{"formula": "BaNd2NiO5", "sg": "Immm", "xc": "r2SCAN+U", "average net Bader charge per Ba atom [e]": 1.56, "average net Bader charge per Nd atom [e]": 2.12, "average net Bader charge per Ni atom [e]": 1.25, "average net Bader charge per O atom [e]": -1.41}
{"formula": "AmI2S2", "sg": "P-1", "xc": "r2SCAN+rVV10 shifted to the HSE06 gap", "calculated energy difference ΔE (absorption onset minus band gap) [eV]": 0.11, "photon energy at which the direct absorption coefficient reaches 10 μm⁻¹ [eV]": 0.94, "direct-transition absorption coefficient α(589 nm) [per μm]": 17, "theoretical maximum power conversion efficiency of a 0.5 μm thick solar cell from direct absorption [%]": 20.7}
{"formula": "HfMoPtS6", "sg": "P3m1", "xc": "DFT-LDA", "E_f [eV/atom]": -0.96}
{"formula": "2D heterostructure PtSTe/PtTe2", "xc": "HSE06 with r2SCAN's spin-orbit shift", "calculated band gap Eg of PtTe2 [eV]": 0.646, "calculated band gap Eg of PtSTe [eV]": 1.23}
{"formula": "Mg3Y5", "sg": "P4/mmm", "xc": "r2SCAN meta-GGA", "Y-4d N(EF) per eV per Y atom": 1.02}
{"formula": "Ca2BeSi2O7", "sg": "P-421m", "xc": "r2SCAN meta-GGA", "ratio of bulk modulus to shear modulus": 1.77, "longitudinal sound velocity vL [km s⁻¹]": 8.14, "speed of sound (transverse waves) [km s⁻¹]": 4.62, "average sound speed v_avg [km s⁻¹]": 5.14, "Debye temperature [K]": 680, "κL,min [W m-1 K-1]": 1.9}
{"formula": "Cl2S2Ti", "sg": "C2/m", "xc": "r2SCAN+rVV10", "hole effective mass at 3° from [101] [m_e]": 1.2, "m*h (∥ [10−1]) [m_e]": 4.8, "b-axis hole effective mass [m_e]": 20}
{"formula": "Co2Cu3NiSn2", "sg": "Pm", "case": "uniaxially strained by -0.5% along [001]", "xc": "DFT (PBEsol)", "net magnetization [μB/atom]": 0.23}
{"formula": "Al2C3Zr5", "sg": "R-3m", "xc": "r2SCAN meta-GGA", "Zr-4d N(EF) per eV per Zr atom": 0.40, "Al-3p N(EF) per eV per Al atom": 0.17, "C-2p N(EF) per eV per C atom": 0.040}
{"formula": "AlCe3", "sg": "P63/mmc", "experiment": "formation enthalpy = -22 kcal/mol (298 K)", "xc": "AM05", "E_f [eV/atom]": -0.13}
{"formula": "CuMgP", "sg": "P-62m", "xc": "PBEsol, with faces that a learned potential relaxed and DFT didn't", "E_f (5 nm NP, from slabs relaxed by MLIP, not DFT) [eV/atom]": -0.340}
{"formula": "Ni3GeS4", "sg": "C2", "case": "(100) surface, ending in NiGe over S, from the bulk band edges", "xc": "HSE06 hybrid DFT", "surface electron affinity (EA) [eV]": 4.08}
{"formula": "ZnInGaSe4", "sg": "I-4", "xc": "HSE06 hybrid DFT", "calculated band gap Eg [eV]": 1.97}
{"formula": "S3SeZn4", "sg": "Amm2", "xc": "r2SCAN meta-GGA", "E_f [eV/atom]": -0.89}
{"formula": "MnNaO4P", "sg": "Cmcm", "experiment": "MnNaO4P (natrophilite, Pnma): density = 3.47 g/cm³ (single crystal, calculated from measured cell, X-ray cell)", "xc": "r2SCAN+U", "E_hull [meV/atom]": 12, "density [g/cc]": 3.60}
{"formula": "Bi3Se2S2Cl", "sg": "C2/m", "xc": "r2SCAN+rVV10", "nearest-neighbour bond length d(Bi–S) [angstrom]": 2.77, "nearest-neighbour bond length d(Bi–Se) [angstrom]": 2.81, "nearest-neighbour bond length d(Bi–Cl) [angstrom]": 3.27}
{"formula": "KBa4C12H8", "sg": "P3m1", "xc": "r2SCAN+rVV10", "mean atomic volume [Å3/atom]": 13.3}
{"formula": "La2ScAlO6", "sg": "P21/c", "case": "(112) surface", "xc": "r2SCAN meta-GGA", "surface energy γ [J/m²]": 1.31}
{"formula": "Ge2La5Ru", "sg": "Pbam", "xc": "r2SCAN meta-GGA", "unscreened free-electron (Drude) plasma energy [eV]": 2.07, "smallest principal value of unscreened ħω_p [eV]": 1.94, "lowest-energy plasmon [eV]": 12.06, "solar-weighted absorptance of an optically thick sample [%]": 47, "T_lum (film thickness 10 nm) [%]": 25, "width of the hyperbolic region [eV]": 0.00}
{"formula": "Ba4Ga2Zn3", "sg": "C2/m", "xc": "r2SCAN meta-GGA", "elastic constant C44 [GPa]": 12.5, "elastic constant C55 [GPa]": 16.8, "elastic constant C66 [GPa]": 14.9, "elastic constant C15 [GPa]": 0.9, "elastic constant C25 [GPa]": -0.8, "elastic constant C35 [GPa]": 5.4}
{"formula": "B2Ni3O6", "sg": "P6/m", "case": "ISPIN = 1", "xc": "r2SCAN+U", "calculated band gap Eg [eV]": 1.20}
{"formula": "amorphous Zr77Ni9P8Ta6", "xc": "r2SCAN meta-GGA", "remark": "a learned potential made the glass", "density [g/cc]": 7.07}
{"formula": "CdHf2O5", "sg": "C2/c", "xc": "a learned potential, on a structure that the potential relaxed and DFT didn't", "MLIP-relaxed volume (no DFT relaxation) [Å3/atom]": 12.46, "E_f (MLIP energy and geometry, not DFT-relaxed) [eV/atom]": -3.156, "energy relative to competing phases from a machine-learning potential, on a geometry optimized with the potential but not with DFT [meV/atom]": 101}
{"formula": "SrCN2(01-12) (R-3m)/SnSe2(0001) (P-3m1) junction", "xc": "r2SCAN+rVV10", "ideal work of separation [J/m²]": 0.31, "minimum distance across the interface d_min [angstrom]": 3.17, "interface dipole barrier [eV]": -0.68}